Crystal  Symmetry  Theory  Result
HfMn6Si6  P6/mmm, hexagonal  r2SCAN meta-GGA  mean net atomic charge of Hf from Bader analysis 1.66 e; mean net atomic charge of Mn from Bader analysis 0.14 e; mean net atomic charge of Si from Bader analysis -0.42 e
AgPt2Te3  P-3m1  r2SCAN meta-GGA  mean net atomic charge of Ag from Bader analysis 0.30 e; mean net atomic charge of Pt from Bader analysis -0.45 e; mean net atomic charge of Te from Bader analysis 0.20 e
SrAl2Si2  P-3m1, trigonal  r2SCAN meta-GGA  mean net atomic charge of Sr from Bader analysis 1.38 e; mean net atomic charge of Al from Bader analysis 1.82 e; mean net atomic charge of Si from Bader analysis -2.51 e
Na3Y3TeS8  R-3m, rhombohedral  r2SCAN meta-GGA  mean net atomic charge of Na from Bader analysis 0.87 e; mean net atomic charge of Y from Bader analysis 2.03 e; mean net atomic charge of Te from Bader analysis 1.29 e; mean net atomic charge of S from Bader analysis -1.25 e
Cs2BeHfTe4  Fddd, orthorhombic  r2SCAN+rVV10  mean net atomic charge of Cs from Bader analysis 0.80 e; mean net atomic charge of Be from Bader analysis 1.52 e; mean net atomic charge of Hf from Bader analysis 1.71 e; mean net atomic charge of Te from Bader analysis -1.21 e
La2Mg2Zn15  R-3m, rhombohedral  r2SCAN meta-GGA  mean net atomic charge of La from Bader analysis 1.34 e; mean net atomic charge of Mg from Bader analysis 1.50 e; mean net atomic charge of Zn from Bader analysis -0.38 e
HfCu4Al8  I4/mmm, tetragonal  r2SCAN meta-GGA  mean net atomic charge of Hf from Bader analysis 1.20 e; mean net atomic charge of Cu from Bader analysis -1.71 e; mean net atomic charge of Al from Bader analysis 0.70 e
Mg5CuZn4  P4/mmm, tetragonal  r2SCAN meta-GGA  mean net atomic charge of Mg from Bader analysis 1.55 e; mean net atomic charge of Cu from Bader analysis -1.68 e; mean net atomic charge of Zn from Bader analysis -1.51 e